Calculated properties

According to r2SCAN+rVV10, Sc1 Te4 Y3 (Cmmm) has a mean interband ε2 from 800 to 2500 nm of 4.4. At the r2SCAN level, Al2 Hf1 (I41/amd) shows a mean interband ε2 from 800 to 2500 nm of 38. According to r2SCAN, B2 Zn1 Zr2 (Cmmm) has a mean interband ε2 from 800 to 2500 nm of 21. According to r2SCAN, Mn1 Mo1 P2 Sr1 (I-4m2) has a mean interband ε2 from 800 to 2500 nm of 19. According to r2SCAN, Gd1 Ni1 Si2 (Cmcm) has a mean interband ε2 from 800 to 2500 nm of 21. At the r2SCAN level, Pd1 Si3 Sr1 (I4mm) shows a mean interband ε2 from 800 to 2500 nm of 36. At the r2SCAN level, La4 Pt1 Ru1 (C2/c) shows a mean interband ε2 from 800 to 2500 nm of 30. According to r2SCAN, As1 Cr1 Pd1 (P-62m) has a mean interband ε2 from 800 to 2500 nm of 20.